Computed values

* tetragonal In2AlAs2Sb (No. 119): DFT (r2SCAN) hole eff. mass (directional harmonic avg.) 0.093 m0
* face-centered cubic aluminum, at a pressure of 15 GPa: DFT (r2SCAN) electrical resistivity at 300 K 1.2 μΩ cm; vs lab value: Al (fcc, Fm-3m) at ambient pressure: resistivity 2.7 μΩ cm (bulk)